Computed values

1. Rb2NaYSb2 (space group P-4m2, tetragonal): r²SCAN+rVV10 cell volume (6 atoms) 225.8 Å³
2. Al2S2ClBr (space group Cm, monoclinic): BLYP+D3 conventional cell volume 301.6 Å³, number of formula units Z 2
3. alpha-BaHf(PO4)2: r²SCAN+rVV10 volume of the unit cell (Z = 2) 349.9 Å³, volume per atom 14.58 Å³
4. AgNbN2 (space group R-3m, rhombohedral): r²SCAN conventional cell volume (hexagonal axes) 161.4 Å³, number of formula units Z 3, volume per atom 13.45 Å³
5. AuCN (space group R3m): r²SCAN+rVV10 cell volume V (hexagonal axes) 160.2 Å³, number of atoms in the cell 9
6. elpasolite Cs2NaScBr6: SevenNet-0 (machine-learned potential) unit cell volume (40 atoms) 1438 Å³
7. Mg4Cd3Se2S5 (space group I-4m2, tetragonal): r²SCAN unit cell volume 689.6 Å³, number of atoms in the cell 28
8. Cs2LiSbBr6 (space group Fm-3m): SCAN volume of the conventional unit cell (Z = 4) 1357 Å³, volume per atom 33.92 Å³
9. YSc4InN6 (space group Pmmm, orthorhombic): GGA-PBEsol volume of the unit cell (12 atoms) 143.2 Å³
10. Sc5In7Pb8 (space group I4/m, tetragonal): r²SCAN unit cell volume 1012 Å³, number of formula units Z 2
11. CdScTe (space group P4/nmm): r²SCAN+rVV10 volume of the conventional unit cell 145.6 Å³, number of atoms in the cell 6
12. HfCoAl2 (space group Cmcm, orthorhombic): GGA-PBEsol volume of the conventional unit cell 241.7 Å³, number of atoms in the cell 16, volume per atom 15.11 Å³
13. C2ONSF (space group Pnma, orthorhombic): r²SCAN+D4 cell volume V (24 atoms) 371.0 Å³
14. CdPbO2 (space group P4/mmm, tetragonal): PET-OMat-S (machine-learned potential) volume of the unit cell 64.18 Å³, number of formula units Z 1
15. BiCuTeO (space group P4/nmm): PET-MAD-S 1.6 (machine-learned potential) conventional cell volume 157.2 Å³, number of atoms in the cell 8, volume per atom 19.65 Å³
16. CdMoF6 (space group R-3, rhombohedral): r²SCAN+rVV10 cell volume (hexagonal axes, Z = 3) 335.4 Å³
17. NbV4Pd5 (space group P4/mmm, tetragonal): r²SCAN unit cell volume 143.7 Å³, number of atoms in the cell 10
18. Pd3Se8 (space group R-3, rhombohedral): r²SCAN+rVV10 conventional cell volume (hexagonal axes, Z = 3) 695.6 Å³
19. MgAg2SiTe4 (space group C2): MACE-MPA-0 (machine-learned potential) volume of the unit cell (Z = 2) 517.5 Å³
20. NbWMoTe6 (space group P3m1, trigonal): rVV10 volume of the unit cell (Z = 1) 243.4 Å³, volume per atom 27.04 Å³
21. La2FeOsN5 (space group P4/mmm, tetragonal): r²SCAN unit cell volume 114.8 Å³, number of formula units Z 1
22. Nb2CN (space group Fd-3m): PET-OMat-S (machine-learned potential) unit-cell volume (64 atoms) 724.8 Å³, volume per atom 11.33 Å³
23. RbK3N4F2 (space group Cm, monoclinic): GGA-PBEsol unit cell volume (20 atoms) 376.3 Å³
24. GeHf2C3 (space group P3m1): r²SCAN-L volume of the unit cell 176.7 Å³, number of formula units Z 2, volume per atom 14.72 Å³